At the DFT (PBEsol) level, bcc Li (remark: doubtful) shows a mean coefficient of linear thermal expansion at T = 300 K of 34.64 10⁻⁶/K and an average Grüneisen parameter at 300 K of 0.765. When Li (Im-3m) is measured, the linear thermal expansion coefficient is 46 10⁻⁶/K (bcc, 300 K) and the Grüneisen parameter is 0.9 (bcc).